Calculated properties

1. Mn3Ni (Pm-3m): LDA (remark: doubtful) volume of the conventional unit cell (Z = 1) 40.00 Å³, volume per atom 10.00 Å³
2. Hg2Zn2SSe3 (R3m): PBEsol conventional cell volume (hexagonal axes) 590.7 Å³, number of formula units Z 3